DFT results

- LaPS4 [P4_2/mnm]: r2SCAN+rVV10 unit-cell volume 623.8 Å³, number of atoms in the cell 24
- At3CaRb [P6_3/mmc]: r2SCAN+D3(BJ)-ATM unit-cell volume 483.0 Å³, number of formula units Z 2
- Li2Na5AgO4 [C2/m]: DFT (PBE) unit-cell volume (Z = 2) 355.5 Å³, volume per atom 14.81 Å³
- N5WY3 [P2_1/m]: r2SCAN meta-GGA unit-cell volume 1079 Å³, number of formula units Z 8
- GaAlNAs [P3m1]: DFT (PBEsol) unit-cell volume (4 atoms) 65.78 Å³, volume per atom 16.44 Å³
- NaCrO2 [C2/m]: r2SCAN+rVV10 unit-cell volume 80.06 Å³, number of formula units Z 2
- Al2InP3 [P3m1]: LAK unit-cell volume 135.9 Å³, number of formula units Z 1
- Ti5Re2Mo [Pmm2]: HSE06 hybrid DFT unit-cell volume 127.3 Å³, number of formula units Z 1
- CsS2Sc [P6_3/mmc]: r2SCAN meta-GGA unit-cell volume 207.1 Å³, number of atoms in the cell 8, volume per atom 25.89 Å³
- CuNaO2 [Pmmn]: r2SCAN+U unit-cell volume 812.2 Å³, number of formula units Z 18, volume per atom 11.28 Å³
- AlGa3N4 [I-42m]: PET-OMAD-S (machine-learned potential) unit-cell volume 178.5 Å³, number of formula units Z 2
- CNNbW [Pmma]: DFT (PBEsol) unit-cell volume 82.52 Å³, number of formula units Z 2, volume per atom 10.31 Å³